## LaC8 in #191
PBEsol, quasi-harmonic to first order, at constant pressure results
molar heat capacity Cp at 300 K using the PBEsol functional: 103.5 J/(mol K)

## Nd2SbTe in P4/mmm
PBEsol, quasi-harmonic to first order, at constant pressure, with the electrons' part, if any results
molar heat capacity Cp at 300 K using the PBEsol functional: 100.0 J/(mol K)

## LiFe3NiP12 in #148
PBEsol, quasi-harmonic to first order, at constant pressure, with the electrons' part, if any results
molar heat capacity Cp at 300 K using the PBEsol functional: 362 J/(mol K)

## fluorite-type scandium dihydride (ScH2)
PBEsol, quasi-harmonic to first order, at constant pressure results
molar heat capacity Cp at 300 K using the PBEsol functional: 31.5 J/(mol K)